First-principles data

At the DFT (r2SCAN) level, NaBrO4 in I41/a shows a unit cell volume of 321.8 Å³ and a number of formula units Z of 4.

According to PET-OMAD-S (machine-learned potential), cubic CuGaSn in F-43m has a conventional cell volume (12 atoms) of 224.2 Å³ and a volume per atom of 18.68 Å³.

According to optB88-vdW, tetragonal Na2SeI4 in I4/mmm has a volume of the unit cell of 521.9 Å³, a number of formula units Z of 2 and a volume per atom of 37.28 Å³.

At the DFT (r2SCAN) level, WTiSiC3 in P3m1 shows a unit-cell volume (6 atoms) of 72.57 Å³ and a volume per atom of 12.10 Å³.

According to DFT (r2SCAN), triclinic ZnCd3Ge4N8 in P1 has a unit cell volume of 204.0 Å³ and a number of formula units Z of 1.

According to DFT (LDA), cubic perovskite KBiO3 in Pm-3m has a unit cell volume (Z = 1) of 74.17 Å³.

At the DFT-PBEsol level, Cd3HgBe2Te6 in P3m1 shows a cell volume V of 360.7 Å³ and a number of formula units Z of 1.

According to HISS, tetragonal SrRuGa in P4/nmm has a conventional cell volume of 144.4 Å³, a number of atoms in the cell of 6 and a volume per atom of 24.07 Å³.

At the DFT-PBEsol level, trigonal Cr4Co2CAs in P-3m1 shows a unit cell volume of 86.63 Å³ and a number of formula units Z of 1.

At the DFT (r2SCAN) level, rhombohedral Zr2GaAl3 in R-3m shows a cell volume V (hexagonal axes) of 312.2 Å³, a number of formula units Z of 3 and a volume per atom of 17.35 Å³.

At the PET-OMAD-S (machine-learned potential) level, InGaAl2P2Sb2 in Cm shows a conventional cell volume (16 atoms) of 407.5 Å³.

At the DFT-PBE level, cubic La2FeAlO6 in Fm-3m (remark: not the ground state) shows a volume of the unit cell (40 atoms) of 444.3 Å³.

According to vdW-DF2, L21 Ni2TaAl has a unit cell volume (16 atoms) of 226.2 Å³.

According to DFT-PBEsol, W2CoNi2Si4 in P3m1 has a cell volume V of 124.2 Å³ and a number of formula units Z of 1.

According to PET-MAD-S 1.6 (machine-learned potential), monoclinic Cd2ZnSeTeS in Cc has a unit cell volume (24 atoms) of 655.1 Å³.

At the EAM (force field) level, Ta4Mo3 in R3m shows a cell volume (hexagonal axes, Z = 3) of 354.0 Å³.

At the DFT (r2SCAN) level, orthorhombic Hf2ZrSiO8 in Pmm2 shows a unit cell volume (12 atoms) of 128.2 Å³.

According to r2SCAN+rVV10, tetragonal KHgF in P4/nmm has a unit-cell volume of 138.2 Å³ and a number of atoms in the cell of 6.

At the vdW-DF3-opt2 level, orthorhombic Zr2I5F in Amm2 shows a conventional cell volume (16 atoms) of 587.5 Å³.

At the DFT (r2SCAN) level, tetragonal LaNiPtSn2 in P4/nmm shows a unit cell volume (Z = 2) of 213.7 Å³ and a volume per atom of 21.37 Å³.

According to DFT-PBEsol, orthorhombic LaPdGa4 in Cmcm has a unit cell volume (Z = 4) of 452.9 Å³ and a volume per atom of 18.87 Å³.

At the PET-MAD-S 1.6 (machine-learned potential) level, monoclinic ordered ZnS0.6Se0.4 in Cm shows a cell volume (20 atoms) of 416.0 Å³ and a volume per atom of 20.80 Å³.

According to PET-OMat-S (machine-learned potential), tetragonal IrCo2Ni in P4/mmm (remark: not the ground state) has a unit cell volume of 47.50 Å³, a number of formula units Z of 1 and a volume per atom of 11.87 Å³.

According to DFT (r2SCAN), chalcopyrite MgGeSb2 has a volume of the conventional unit cell (Z = 4) of 503.0 Å³.

At the DFT (r2SCAN) level, monoclinic Cu3InO6 in Cm shows a volume of the unit cell of 1174 Å³ and a number of formula units Z of 10.

According to hybrid DFT (HSE06), monoclinic Bi2OS2 in P2_1/c has a cell volume (Z = 4) of 439.9 Å³.

At the r2SCAN+rVV10 level, tetragonal Li2ZnSnTe4 in I-4 shows a cell volume of 494.7 Å³, a number of formula units Z of 2 and a volume per atom of 30.92 Å³.

At the DFT (r2SCAN) level, cubic ordered Cd0.75Hg0.25S in P-43m shows a cell volume (8 atoms) of 204.4 Å³.

According to hybrid DFT (HSE06), Rb2KCoH6 in Fm-3m has a cell volume V (40 atoms) of 592.3 Å³.

At the hybrid DFT (HSE06) level, monoclinic Pb2HfGeN4 in Cm shows a cell volume (16 atoms) of 260.3 Å³.

At the DFT (r2SCAN) level, orthorhombic CaYPd2Si4 in Amm2 shows a unit-cell volume (Z = 2) of 291.0 Å³.

According to DFT (r2SCAN), Hf3GaC in Cmcm has a conventional cell volume of 339.0 Å³ and a number of formula units Z of 4.